Simulation summary

With r2SCAN+rVV10, we obtain for a (100) slab of GeTe2 (I-42d) (top layer half a plane of Te, then Ge, from the bulk band edges) a surface EA of 4.35 eV.
Calculations on IrMg2Ge (P6_3/mmc) with r2SCAN meta-GGA yield an average volume per atom of 17.3 Å3/atom.
With r2SCAN with HSE06 band edges, we obtain for O-site F (FO) in Sn9TiO20 (C2/m) (crystallographic site 4i, (x, y, z) = (0.06, 0, 0.25)) (remark: further charges may be stable) an E(1+/0) - E_VBM of 2.78 eV and an E_CBM - E(1+/0) of 0.49 eV.
Calculations on Al2CuIr2VTi2 (P-4m2) with r2SCAN meta-GGA yield a density of states at the Fermi level of 0.23 per eV per atom.
Calculations on HgZn7Se7Te (P3m1) (-1% uniaxial strain parallel to [0001]) with PET-OMat-S (machine-learned potential) yield an average volume per atom of 25.1 Å3/atom.
Calculations on B4As3P (Cm) with r2SCAN meta-GGA yield a mean electronic dielectric constant ε∞ of 9.049 and a polarization-averaged long-wavelength refractive index of 3.008.
With HSE06 hybrid DFT, we obtain for BiIn2Sb (I-42d) a calculated band-gap energy (incl. SOC) of 0.00 eV.
With r2SCANh, we obtain for TcMg16Sb7N24 (Pm) (remark: the magnetic order is undecided) a magnetic moment per atom of 0.04 μB/atom.
With Meep, on r2SCAN, we obtain for InNi3N (Pm-3m) an ER of the wire-grid polarizer (WGP) at 365 nm of 23.6 dB and a transmittance of the wire-grid polariser at a wavelength of 365 nm of 67 %.
Calculations on hole-type charge carriers in KZn2BO3Cl2 (R32) with HSE06 with spin–orbit coupling yield a thermoelectric power (TEP) at 900 K with doping of 1e+18 per cubic centimetre of 766 μV/K, a thermoelectric power (TEP) at 900 K with doping of 1e+19 per cubic centimetre of 568 μV/K, a thermoelectric power (TEP) at 900 K with doping of 1e+20 per cubic centimetre of 369 μV/K and a thermoelectric power (TEP) at 900 K with doping of 1e+21 per cubic centimetre of 171 μV/K.
With r2SCAN meta-GGA, we obtain for Rh2GeSb (Pmn2_1) a Drude plasma frequency of 3.66 eV, a root-mean-square Fermi velocity of 7.55 ×10⁵ m/s, a bulk resistivity × electron mean free path of 28.2 ×10⁻¹⁶ Ω m², a lowest plasma frequency ωp of 2.65 eV, a max. plasma freq. of 4.91 eV and a resistivity × MFP along the best axis of 15.8 ×10⁻¹⁶ Ω m².
With r2SCAN meta-GGA, we obtain for RbAmN3H6 (C2/c) a ⟨q_Bader⟩(Rb) of 0.81 e, a ⟨q_Bader⟩(Am) of 1.62 e, a ⟨q_Bader⟩(N) of -1.38 e and a ⟨q_Bader⟩(H) of 0.29 e.
Calculations on TiHfN2 (I4_1/amd) with PBEsol with spin–orbit coupling yield a superconducting pairing gap of 1.9 meV, a spread in the pairing gap Δ of 38 %, a London penetration depth λL of 36 nm, a superconducting coherence length of 46 nm, a γ (with electron-phonon mass enhancement) of 6.6 mJ/(K² mol of formula units) and a DOS at EF summed over both spin channels of 0.38 per eV per atom.
Calculations on Ba5WN5 (C2/m) with r2SCAN+rVV10 yield an E_f of -1.03 eV atom⁻¹.
Calculations on LaSe2F (Pm) with r2SCAN+rVV10 yield an elastic constant C11 of 50.4 GPa, an elastic constant C12 of 24.5 GPa, an elastic constant C13 of 35.3 GPa, an elastic constant C22 of 108 GPa, an elastic constant C23 of 36.3 GPa and an elastic constant C33 of 54.3 GPa.
Calculations on Pt6Ni2Nb (C2/m) with r2SCAN meta-GGA yield a density of states at the Fermi level of 0.68 per eV per atom.